Calculations on ordered Sr0.5Ca0.5O in R-3m (for T = 600 K) with r2SCAN meta-GGA yield a 50% thermal conductivity accumulation frequency of 85 cm-1 and a 90% thermal conductivity accumulation frequency of 255 cm-1.
Calculations on Mg4In3Sn2 in P-1 with r2SCAN meta-GGA yield a bulk elastic modulus of 47 GPa.
With r2SCAN meta-GGA, we obtain for YMg2P2 in P-3m1 a Re(ε) at 633 nm of 4.5 and an optical dielectric constant (imaginary part, 633 nm) of 2.6.
With HSE06 hybrid DFT, we obtain for magnesium cyanamide in P63/mmc a computed maximum gap around the Fermi energy of 4.969 eV and a computed HOMO-LUMO gap of 4.969 eV.
With r²SCAN+rVV10, we obtain for TaIr2Te2 in Pbam a sliding barrier ΔE_slide of 2.12 meV Å⁻² and an interlayer slip barrier (harder-to-shear interface if there are two) of 2.12 meV Å⁻².
With r2SCAN meta-GGA, we obtain for a (110)-oriented surface of BiRhS in P213 (outermost layer S, subsurface Rh, from the bulk band edges) a VBM depth below vacuum of 4.99 eV.
With r2SCAN meta-GGA, we obtain for K3ZrIr2O9 in P63/mmc (for T = 300 K) a frequency ω at which the normalized cumulative κL of 100 nm grains reaches 50% of 69 cm-1 and a frequency ω at which the normalized cumulative κL of 100 nm grains reaches 90% of 209 cm-1.
Calculations on CoNiB2 in Amm2 with DFT-LDA yield an electronic DOS in a window of about ±0.2 eV centered on the Fermi energy of 0.515 states/eV per atom and an average electron speed at the Fermi level of 3.277 10⁵ m/s.
With DFT (PBEsol), we obtain for Sr2ScO3Cl in P4/nmm a C13 of 44.44 GPa, a C33 of 112.8 GPa, a C44 of 38.92 GPa, a Poisson's ratio (Hill) of 0.261, a longitudinal acoustic velocity (polycrystalline average) of 5.707 km s⁻¹ and a polycrystalline shear wave velocity of 3.245 km s⁻¹.
With r²SCAN+rVV10, we obtain for a Pt2Si3(0001)/CaMg2As2(0001) stack, coincidence cell 2 (remark: this method failed a lab check: work of separation) a work of separation W_sep of 1.58 J/m².
With r²SCAN+rVV10, we obtain for amorphous Te0.73As0.1Ge0.09In0.08 (remark: a learned potential made the glass; this method failed its lab check; its conductivities tend to be low) a kAF (T = 100 K) of 0.123 W m-1 K-1, a kAF (T = 150 K) of 0.127 W m-1 K-1, a kAF (T = 200 K) of 0.128 W m-1 K-1, a kAF (T = 250 K) of 0.129 W m-1 K-1, a kAF (T = 400 K) of 0.130 W m-1 K-1 and a kAF (T = 500 K) of 0.130 W m-1 K-1.
With HSE06 + spin-orbit coupling, we obtain for electron carriers in Sr3P3N7 in P2/c a Seebeck coefficient (1e+18 cm⁻³ doping, 600 K) of -728 μV/K, a Seebeck coefficient (1e+19 cm⁻³ doping, 600 K) of -530 μV/K, a Seebeck coefficient (1e+20 cm⁻³ doping, 600 K) of -334 μV/K and a Seebeck coefficient (1e+21 cm⁻³ doping, 600 K) of -145 μV/K.
With r2SCAN meta-GGA, we obtain for Na2Cu2ThS4 in C2/m an electron effective mass of 0.89 m₀.
Calculations on ZrPtGa in P-62m with r2SCAN meta-GGA (remark: metallic, and in good metals electrons carry most of the heat) yield a K/G of 2.22, a longitudinal wave velocity of 4.93 km s⁻¹, a vt of 2.62 km s⁻¹, a Debye velocity of 2.92 km s⁻¹, a Debye temp. of 335 K and a κL,min of 0.84 W m-1 K-1.
With r2SCAN meta-GGA, we obtain for scheelite-type hafnium silicate an electric field gradient (EFG) Vzz at oxygen nuclei of 6.42 ×10²¹ V/m², an EFG asymmetry (O) of 0.94, an absolute value of eQV_zz/h at the oxygen nucleus of 3.97 MHz and a highest nuclear quadrupole resonance frequency of oxygen of 1.06 MHz.
Calculations on LiSr3RuO6 in R-3c with r2SCAN meta-GGA yield a site-averaged Ru spin moment (incl. induced contributions) of 2.92 Bohr magnetons.